Ni2SnSb (space group #187) was studied in HSE06, where its volume of the conventional unit cell equals 67.30 Å³, its number of formula units Z equals 1 and its volume per atom equals 16.82 Å³. Within r²SCAN+D3(BJ), GeF4 (space group #217) (remark: doubtful: two programs disagree under rev-vdW-DF2) is found to have a cell volume V (Z = 2) of 145.5 Å³. Within r²SCANh, YSc17Ir6O36 (space group #1) is found to have a volume of the unit cell of 705.6 Å³, a number of formula units Z of 1 and a volume per atom of 11.76 Å³. Hf2Ti3N4 (space group #164) was studied in r²SCAN, where its volume of the conventional unit cell equals 103.1 Å³ and its number of atoms in the cell equals 9. ZnS (space group P63/mmc) was studied in PBEsol, where its unit cell volume (Z = 2) equals 64.12 Å³ and its volume per atom equals 16.03 Å³. zinc-blende SiGe was studied in r²SCAN, where its conventional cell volume equals 171.8 Å³, its number of formula units Z equals 4 and its volume per atom equals 21.47 Å³. Within r²SCAN, B2NSb (space group #160) is found to have a conventional cell volume (hexagonal axes, 24 atoms) of 292.4 Å³. chalcopyrite AgGaS2 (space group I-42d) was studied in r²SCAN, where its unit cell volume equals 344.0 Å³ and its number of atoms in the cell equals 16. Ta2Al3 (space group #12) was studied in MACE-MPA-0 (machine-learned potential), where its unit-cell volume (10 atoms) equals 162.4 Å³. BaHfIrAl (space group #216) was studied in HSE03, where its unit cell volume equals 323.4 Å³, its number of atoms in the cell equals 16 and its volume per atom equals 20.21 Å³. LaRhSi3 (space group #107) was studied in r²SCAN, where its unit cell volume equals 180.0 Å³ and its number of atoms in the cell equals 10. CdZnTe2 (space group P-4m2) was studied in PET-MAD-S 1.6 (machine-learned potential), where its cell volume (4 atoms) equals 126.8 Å³. Within r²SCAN+D4, La4Ni3O10 (space group #64) is found to have a cell volume V (Z = 4) of 822.8 Å³. Al6GaP3As4 (space group #160) was studied in PET-OMat-S (machine-learned potential), where its cell volume (hexagonal axes) equals 939.5 Å³ and its number of formula units Z equals 3. PdSbAs (space group #31) was studied in optB88-vdW, where its cell volume equals 135.1 Å³ and its number of atoms in the cell equals 6. Within PBE+D3, Sn3GeSe8 (space group P2/m) is found to have a volume of the unit cell of 312.2 Å³ and a number of atoms in the cell of 12. Within r²SCAN-L, U2N2Se (space group #164) is found to have a cell volume V (Z = 1) of 90.33 Å³. Within LDA, CuAl7 (space group P4/mmm) is found to have a unit-cell volume of 119.9 Å³ and a number of formula units Z of 1. Cd4SnSiO8 (space group F-43m) was studied in PBEsol, where its unit cell volume equals 719.8 Å³, its number of formula units Z equals 4 and its volume per atom equals 12.85 Å³. Within r²SCAN+D3(BJ)-ATM+SOC, HfSe5 (space group Cmcm) is found to have a conventional cell volume (Z = 4) of 628.3 Å³ and a volume per atom of 26.18 Å³. TaNb3Co12 (space group Im-3m) was studied in PBEsol, where its volume of the conventional unit cell (32 atoms) equals 368.4 Å³ and its volume per atom equals 11.51 Å³. Within r²SCAN+U, CsCrWCl6 (space group #5) is found to have a cell volume V (Z = 4) of 1168 Å³ and a volume per atom of 32.44 Å³. Gd6MnSi2S14 (space group #143) was studied in r²SCAN, where its cell volume (23 atoms) equals 488.5 Å³. ZrPt5Al (space group #12) was studied in PBEsol, where its unit cell volume equals 432.0 Å³ and its number of formula units Z equals 4.